LiNiTc2O8 (lithium nickel technetium oxide) (P-3m1) / HSE06 / theoretical Eg (one spin channel) 3.89 eV
Ni2Pd5Sb (nickel palladium antimonide) (I4/mmm), double counting: fixed, bands: r2scan, kelvin: 600 / r²SCAN+DMFT at 600 K with a fixed double counting, paramagnetic / DMFT-calculated electronic gap of the paramagnet 0.0 eV / largest long-lived local moment of the paramagnet along a single axis from dynamical mean-field theory 0.60 μB / maximum DMFT instantaneous local moment √⟨m_z²⟩ 1.04 μB
HfZr3P3O (Immm) / MACE-MPA-0 (machine-learned potential) / compression modulus 113 GPa
Mg4Te3Se (P-4m2), (114) slab, outermost layer Mg4Te3Se, subsurface Mg4Te3Se, from the bulk band edges / HSE06 / surface IP 6.36 eV
Nb2Se (C2/m) / r2SCAN / 11 component of the elastic stiffness tensor in Voigt notation 195 GPa / 12 component of the elastic stiffness tensor in Voigt notation 76.5 GPa / 13 component of the elastic stiffness tensor in Voigt notation 95.3 GPa / 22 component of the elastic stiffness tensor in Voigt notation 235 GPa / 23 component of the elastic stiffness tensor in Voigt notation 87.3 GPa / 33 component of the elastic stiffness tensor in Voigt notation 208 GPa
olivine-type BeAl2O4 / r2SCAN / compression modulus 236 GPa; vs measured: bulk modulus = 240 GPa (chrysoberyl, single crystal, 298 K, adiabatic)
BaLa3Pd (Pm-3m) / LDA / compression modulus 37 GPa
InGa6P5As2 (R3m) / MACE-MPA-0 (machine-learned potential) / ΔEf -0.36 eV/atom
LiI7 (P-1) / r²SCAN+rVV10 / atomization energy per atom 1.78 eV/atom / theoretical density 4.51 g/cm3 / SOC-corrected formation energy -0.302 eV/atom
Ag2(O2)F3 (P-1) / r2SCAN / theoretical density 5.20 g/cm3
Ga5As4Sb (I-4m2) / optB88-vdW (remark: doubtful: the gap is so narrow that the bands may be crossed or inverted) / theoretical smallest valence-to-conduction band gap at the same k-point 0.021 eV
Au3Sn5Sb (gold tin antimonide) (P2/m) / r2SCAN / first-neighbor distance r(Au–Sb) 2.73 Å / first-neighbor distance r(Au–Sn) 2.73 Å
VCo (Pm-3m) / r2SCAN / ħω_p (intraband, unscreened) 3.53 eV / lowest-energy plasmon 16.33 eV / fraction of incident sunlight absorbed by an opaque specimen 45 % / T_vis of a 10 nm film 13 % / ⟨ε2^inter⟩ (800–2500 nm) 24
NiPt6Sn (P4/mmm) / r2SCAN / max. atomic-sphere spin moment ms 1.32 μB
Pd5PtCu4 (P4/mmm) / r2SCAN / D(EF) with spin-orbit interaction 0.85 per eV per atom
K3BrF2 (Immm) / r²SCAN+rVV10 / effective mass of electrons 0.49 m0
Ba2InSbTe5 (Cmc21) / r²SCAN+rVV10 / first-neighbor distance r(In–Te) 2.76 Å / first-neighbor distance r(Sb–Te) 2.85 Å / first-neighbor distance r(Ba–Te) 3.47 Å
Pt9ZnGa2 (P4/mmm) / r2SCAN / ⟨ε2^inter⟩ (800–2500 nm) 27
Te2O3F2 (P-1), +3.6% [100] uniaxial strain / HSE06+BSE / binding energy of the lowest Q = 0 exciton 0.615 eV / first bright exciton energy EX 4.240 eV / absorption edge at α = 10 μm⁻¹ 4.077 eV / reflectance at 589 nm 14.59 % / 589 nm refractive index 2.236
RhPd2Pt5 intermetallic (Fmmm) / r2SCAN / compression modulus 240 GPa
C6H10MnN8O (P-1) / r²SCAN+rVV10 / compression modulus 19 GPa
PSe (P21/c), (100) slab, outermost layer Se, subsurface 2 P / r²SCAN+rVV10 / Se surface-atom displacement along the outward normal, referenced to the slab center -0.01 Å
Ag2FeGeS4 (I-4), T/K = 300 / r2SCAN / κL along a 0.92 W/(m·K) / phonon thermal conductivity along b 0.92 W/(m·K) / c-axis phonon thermal conductivity kph 0.83 W/(m·K)
Ti3MoSi2 (titanium molybdenum silicide) (Fmm2), uniaxial strain ∥ [010]: +2%, transverse dimensions constant / r2SCAN / N(E) within ~0.2 eV of EF 0.755 states/eV per atom / strain energy per atom 6.308 meV/atom / stress along the uniaxial loading direction (positive for tension) 6.399 GPa